Calculations on Ag4Au4In (I4/mmm, tetragonal) with DFT-r2SCAN yield a vibrational entropy at 50 K of 86.4 J/(mol K), a vibrational entropy at 100 K of 201.6 J/(mol K), a vibrational entropy at 200 K of 344.7 J/(mol K), a vibrational entropy at 298 K of 432.0 J/(mol K), a vibrational entropy at 600 K of 587.7 J/(mol K) and a vibrational entropy at 1000 K of 702.0 J/(mol K).
Calculations on CsReO4 (Pnma, orthorhombic) with DFT-r2SCAN yield a vibrational entropy at 50 K of 49.2 J/(mol K), a vibrational entropy at 100 K of 95.4 J/(mol K), a vibrational entropy at 200 K of 157.2 J/(mol K), a vibrational entropy at 298 K of 200.4 J/(mol K), a vibrational entropy at 600 K of 288.6 J/(mol K) and a vibrational entropy at 1000 K of 360.6 J/(mol K).